formula  symmetry  case  functional  remark  result
tungsten triselenide  Im-3  -1% isotropic strain within the (001) plane  HSE  -  theoretical energy band gap 0.00 eV
TmNiGa₂  Cmcm  -  r²SCAN  -  imaginary part of the interband dielectric function at 3 eV 12; imaginary part of the interband dielectric function at 5 eV 9.4
Pr₂(HPO₃)₃·H₂O  P2₁/c  -  r²SCAN  -  effective mass of holes at 8° to the a-axis 19 mₑ; hole eff. mass (b direction) 20 mₑ
K₂Ce(PO₄)₂  I4₁/amd  -  HSE  -  optical permittivity ε_opt 2.87; refractive index n 1.69; birefringence δ 0.040; normal-incidence reflectance below the band gap 0.066; electronic polarizability 19.1 Å³ per formula unit
HfSb  Cmcm  -  r²SCAN  -  average interband dielectric loss factor ε″ over the 800–2500 nm band 24
(110) Mg₃HfAu₄ surface  P4/mmm  film thickness 11.4 Å  r²SCAN  -  surface energy σ 1.09 J m⁻²
Na₂MgSiO₄  Pc  -  HSE  -  theoretical energy band gap 5.66 eV
CaMgAgY  F-43m  -  PET-OMat-S (machine-learned potential)  without LO-TO splitting  top zone-centre optical mode 216 cm^-1
ordered InAs₀.₅P₀.₅  I-42d  -  GW (G0W0 from r²SCAN)  -  theoretical lowest direct bandgap 0.89 eV; Z(VBM) 0.74; QP renormalization factor Z_CBM 0.76; theoretical band gap with SOC 0.83 eV; theoretical minimum direct band gap with spin-orbit coupling 0.83 eV
(010) SrZnNi(PO₄)₂ surface  P-1  outermost layer Zn, subsurface O, O, O, P and O, from the bulk band edges  HSE  -  surface electron affinity 2.48 eV
Mg₇RuMo₁₆O₅₆  P1  gap: HSE06, wavelength: 589, thickness: 500  r²SCAN with independent particles and HSE06's gap  -  polarization-dependent absorption edge shift 0.18 eV; absorption coefficient at 589 nm 0.00 per μm; photovoltaic efficiency limit for an absorber thickness of 500 nm 13.1 %; ion-clamped dielectric constant within the independent-particle approximation (IPA) 3.89
In2Se3-tet on GeSe  -  -  r²SCAN+rVV10  -  binding energy per unit area 16.03 meV/Å²; interface spacing 3.375 Å; interlayer dipole step -0.058 eV